Calculated properties

r2SCAN run on W0.5Mo0.5C (space group P-6m2), chemically disordered alloy finished: volume = 10.4 Å³/atom
optPBE-vdW run on ordered Hg0.5Zn0.5S (space group Pmn2_1) finished: lowest optical phonon at the zone centre (negative if imaginary) = 19.46 cm⁻¹
r2SCAN run on Mg2GaPN4 (space group Pmn21), interstitial He finished: binding energy of one added He atom = -1.37 eV, volume that one added He atom takes up = 3.2 Å³, change of the cell's net moment with one He atom added = 0.00 μB
r2SCAN run on ZrPtSi (space group Pnma) finished: electrons per atom (filled shells, Zr 4d) = 3.1, band centre from the Fermi level (filled shells, Zr 4d) = -2.67 eV, electrons per atom (filled shells, Pt 5d) = 8.9, band centre from the Fermi level (filled shells, Pt 5d) = -4.49 eV, electrons per atom (filled shells, Si 3p) = 3.0, band centre from the Fermi level (filled shells, Si 3p) = -4.03 eV
N12 run on GaV4AgC2 (space group P-6m2) finished: volume = 11.9 Å³/atom
PBEsol run on AlPd2LaMg (space group P4/nmm) finished: elastic constant C33 = 105.0 GPa, elastic constant C44 = 23.74 GPa, Poisson's ratio (Hill average) = 0.401, longitudinal speed of sound in a polycrystal = 4.013 km/s, transverse speed of sound in a polycrystal = 1.629 km/s, elastic Debye temperature = 201.7 K
r²SCAN+SOC run on BiCuYb (space group P6_3mc) (remark: The undoped crystal's own electrons and holes change the coefficient by 10 μV/K or more up to 10²¹ per cm³ at 300 K, up to 10²¹ at 600 K and up to 10²¹ at 900 K, and the second set's often at heavier doping and lower temperature too. Those values, of which some even have their sign reversed, hang on the overlap, and on giving electrons and holes the same relaxation time. r2SCAN can close a real gap. HSE06 gives these bands no gap) finished: undoped Seebeck coefficient (300 K) = -55 μV/K, undoped Seebeck coefficient (600 K) = -70 μV/K, undoped Seebeck coefficient (900 K) = -73 μV/K
r2SCAN run on Ni4LaSi (space group Cmmm) finished: mean phonon frequency (La) = 111 cm-1, mean phonon frequency (Ni) = 175 cm-1, mean phonon frequency (Si) = 289 cm-1
r2SCAN run on Ga2Se2S (space group Cc) finished: mean longitudinal polar phonon = 28 meV
r2SCAN run on Cu2PdMn (space group Pmmn) finished: plasma frequency = 6.21 eV, rms Fermi velocity = 7.10 ×10⁵ m/s, resistivity times mean free path = 10.0 ×10⁻¹⁶ Ω m², lowest plasma frequency = 5.85 eV, highest plasma frequency = 6.53 eV, resistivity times mean free path along best axis = 9.13 ×10⁻¹⁶ Ω m²
r²SCAN+rVV10 run on hexagonal Mg(0001)/monoclinic Ba3P14(011) interface (remark: this method failed a lab check: work of separation) finished: work of separation = 0.344 J/m²
r2SCAN run on Y3Ni7B2 (space group P63/mmc) finished: shear modulus = 72.9 GPa, Young's modulus = 188 GPa, Poisson ratio = 0.29, density = 7.38 g/cm³, hydrostatic bulk modulus = 147 GPa, universal anisotropy index = 0.04
r2SCAN run on C3H9Br2ITe (space group C2/c) finished: volume = 16.7 Å³/atom
r²SCAN shifted to the HSE06 gap+SOC run on CuBi2SbO6 (space group P2_1/c) finished: calculated onset above band gap = 0.10 eV, onset of direct absorption at 10 per μm = 2.92 eV, direct absorption at 589 nm = 0.00 per μm, efficiency of an ideal solar cell 0.5 μm thick by direct absorption = 10.0 %
r²SCAN+U+rVV10 run on PuCu2O6 (space group P-1) finished: energy above hull = 170 meV/atom, density = 7.35 g/cm³, formation energy with spin-orbit coupling = -1.461 eV/atom
r²SCAN+U run on Na2MnC2O6 (space group R-3) finished: mean electron mass = 1.10 m_e